ordered In0.5Al0.5As (R3m), Si(Al) defect | DD-RSH-CAM | (+1/0) donor level above the valence band 1.53 eV | (+1/0) donor level below the conduction band 0.00 eV
Au2CuAl (I-4m2) | r2SCAN | magnitude of e²qQ/h at the Al site 1.86 MHz | maximum aluminum nuclear quadrupole resonance (NQR) frequency 0.559 MHz
Y2OsB6 (Pbam) | r2SCAN | reflectance at a wavelength of 450 nm 45 % | reflectance at a wavelength of 550 nm 45 % | reflectance at a wavelength of 633 nm 44 % | reflectance at a wavelength of 650 nm 44 %
Hf4BN2 (Cmcm) | r2SCAN | G 130 GPa | Young's modulus 326 GPa
ordered Ni3Sn0.2Ge0.8 (P4/mmm) | r2SCAN | plasma energy 1.79 eV | v_F,rms 1.80 ×10⁵ m/s | resistivity–mean free path product (ρλ) 33.4 ×10⁻¹⁶ Ω m² | smallest intraband plasma frequency 1.53 eV | maximum plasma frequency 1.90 eV | product of resistivity and electron mean free path along the most favourable axis 28.1 ×10⁻¹⁶ Ω m²
Ag2WBr6 (R-3), +1.5% biaxial strain parallel to (0001) | LDA | E_strain 2.196 meV/atom | average of the two in-plane principal stresses (tension taken as positive) 1.041 GPa
C9H7AgN2 (P21), Vac(H) defect, 2a site at (0.45, 0.34, 0.78) | HSE06 | (0/−1) acceptor level above the valence band 2.91 eV | (0/−1) acceptor level below the conduction band 0.87 eV
Ce2N2Te (I4/mmm) | r2SCAN | distance to the convex hull 0.0 meV/atom | atomization energy per atom 5.75 eV atom⁻¹ | crystal density 7.08 g/cm^3 | heat of formation with spin-orbit effects included -1.798 eV atom⁻¹
Sr2AlSiP (P21/m) | r2SCAN+SOC (remark: The undoped crystal's own electrons and holes change the coefficient by 10 μV/K or more up to 10¹⁸ per cm³ at 600 K and up to 10¹⁹ at 900 K, and the second set's often at heavier doping and lower temperature too. Those values hang on the gap, and on giving electrons and holes the same relaxation time. r2SCAN usually makes a gap too narrow. HSE06 gives these bands a gap of 0.73 eV) | Seebeck coefficient α at 300 K without doping 150 μV/K | Seebeck coefficient α at 600 K without doping 86 μV/K | Seebeck coefficient α at 900 K without doping 56 μV/K
TmPdGa (Pnma) | r2SCAN | C_abs/V of a small sphere in water (400–700 nm) 24 μm²/μm³ | C_abs/V of a small sphere in water (700–1350 nm) 5.5 μm²/μm³
CaRhIrGe2 (I-4m2) | r2SCAN | 4p-projected electron count per Ge site in the occupied bands 3.0 | centre of gravity of the occupied Ge 4p states with respect to the Fermi energy -3.98 eV
RbAu5 (P6/mmm), (11-21) surface, ending in half a plane of Au over RbAu4 | r2SCAN | vacuum work function 3.88 eV